DFT results

compound & symmetry & case & theory & remark & E$_{f}$ [eV/atom] \\
\hline
Mg$_{4}$HfPt$_{15}$ & P4/mmm, tetragonal & - & r2SCAN & - & -0.74 \\
Ba$_{2}$Bi$_{2}$O$_{5}$ & Pnma, orthorhombic & - & r2SCAN & - & -2.09 \\
Ta$_{3}$Nb$_{3}$Zn$_{2}$ & R32, rhombohedral & 1/1 SL & WC & doubtful: it includes the strain energy of another functional's geometry & 0.03 \\
TiMoAl & P6$_{3}$/mmc, hexagonal & - & MS2 & - & -0.27 \\
PdTeIBr & P$\bar{1}$, triclinic & - & r2SCAN+rVV10 & - & -0.35 \\
Be$_{2}$ZnHg$_{5}$S$_{8}$ & C2, monoclinic & - & PBEsol & - & -0.46 \\
TaAu$_{6}$Al & P4/mmm, tetragonal & - & r2SCAN & - & -0.01 \\
D019 YMg$_{3}$ & - & - & r2SCAN & - & -0.10 \\
La$_{5}$Mo$_{4}$O$_{16}$ & P1, triclinic & - & r2SCAN+U & - & -2.99 \\
CaYOsIr$_{3}$ & R3m, rhombohedral & - & r2SCAN & - & -0.57 \\
CrPd14Ga & P4/mmm & - & r2SCAN & - & -0.16 \\
LuCuCd & P6$_{3}$/mmc, hexagonal & - & MS0 & - & -0.23 \\
In3BN2As2 & Cm & - & AM05 & doubtful: it includes the strain energy of another functional's geometry & 0.08 \\
WMnFeGa & P4$_{2}$22, tetragonal & - & AM05 & - & -0.13 \\
WAlO$_{4}$ & P2$_{1}$/c, monoclinic & - & vdW-DF2 & doubtful: it includes the strain energy of another functional's geometry & -2.71 \\
ZnAl$_{2}$GeO$_{6}$ & P$\bar{3}$m1, trigonal & - & rev-vdW-DF2 & - & -2.31 \\